Calculations on NiPt3V12 in Pmmm with r²SCAN yield a states at Fermi level with spin-orbit coupling of 1.07 per eV per atom and a cohesive energy with spin-orbit coupling of 5.14 eV/atom.

With r²SCAN, we obtain for BaMg2PtGa in I4mm a states at Fermi level with spin-orbit coupling of 0.69 per eV per atom.

With r²SCAN, we obtain for AlLa2Pt3Si4 in P-4m2 a states at Fermi level with spin-orbit coupling of 0.32 per eV per atom and a cohesive energy with spin-orbit coupling of 5.63 eV/atom.

Calculations on IrSr2 in C2/m with r²SCAN yield a states at Fermi level with spin-orbit coupling of 0.56 per eV per atom.

Calculations on Rh3Sb4Sr2Zn in P-4m2 with r²SCAN yield a states at Fermi level with spin-orbit coupling of 0.44 per eV per atom.

Calculations on Mg2Pd4Pt2B in I4/mmm with r²SCAN yield a states at Fermi level with spin-orbit coupling of 0.35 per eV per atom.

With r²SCAN, we obtain for Ti4NiIr in P4/mmm a states at Fermi level with spin-orbit coupling of 0.57 per eV per atom and a cohesive energy with spin-orbit coupling of 5.44 eV/atom.

Calculations on IrMg6Rh in Pmm2 with r²SCAN yield a states at Fermi level with spin-orbit coupling of 0.39 per eV per atom and a cohesive energy with spin-orbit coupling of 3.04 eV/atom.

Calculations on Mg2FePtO6 in R3 with r²SCAN+U yield a states at Fermi level with spin-orbit coupling of 0.42 per eV per atom.

Calculations on GeHfTi in I4/mmm with r²SCAN yield a states at Fermi level with spin-orbit coupling of 0.52 per eV per atom.

With r²SCAN+rVV10, we obtain for Sb3Sn in R-3m a states at Fermi level with spin-orbit coupling of 0.28 per eV per atom.

Calculations on As4Ni4Ta5 in I4/m with r²SCAN yield a states at Fermi level with spin-orbit coupling of 0.41 per eV per atom.

With r²SCAN+rVV10, we obtain for La2Y4Sb3N2 in I4/mmm a states at Fermi level with spin-orbit coupling of 0.52 per eV per atom.

With r²SCAN+rVV10, we obtain for AuSb2 in Pnnm a states at Fermi level with spin-orbit coupling of 0.45 per eV per atom.

With r²SCAN, we obtain for HfIr2Mg in P4/mmm a states at Fermi level with spin-orbit coupling of 0.20 per eV per atom and a cohesive energy with spin-orbit coupling of 5.99 eV/atom.

With r²SCAN, we obtain for Ta4NbW4 in I4/mmm a states at Fermi level with spin-orbit coupling of 0.84 per eV per atom and a cohesive energy with spin-orbit coupling of 7.48 eV/atom.

With r²SCAN, we obtain for Ir7Si in Fm-3m a states at Fermi level with spin-orbit coupling of 0.59 per eV per atom and a cohesive energy with spin-orbit coupling of 6.28 eV/atom.

With r²SCAN+rVV10, we obtain for Pb6Se5 in C2/m a states at Fermi level with spin-orbit coupling of 0.15 per eV per atom.

Calculations on BaIrSr3 in Pmn2_1 with r²SCAN+rVV10 yield a states at Fermi level with spin-orbit coupling of 0.65 per eV per atom.

With r²SCAN+rVV10, we obtain for AmCsCuSe3 in Cmcm a states at Fermi level with spin-orbit coupling of 0.42 per eV per atom.

With r²SCAN, we obtain for Cu4HfSc3 in R-3m a states at Fermi level with spin-orbit coupling of 0.69 per eV per atom and a cohesive energy with spin-orbit coupling of 4.43 eV/atom.

With r²SCAN, we obtain for Cu3FePt12 in P4/mmm a states at Fermi level with spin-orbit coupling of 0.90 per eV per atom and a cohesive energy with spin-orbit coupling of 5.04 eV/atom.

With r²SCAN, we obtain for Ag2BiMg2 in P4/mbm a states at Fermi level with spin-orbit coupling of 0.46 per eV per atom.

With r²SCAN, we obtain for Ru2Si2U in I4/mmm a states at Fermi level with spin-orbit coupling of 0.57 per eV per atom.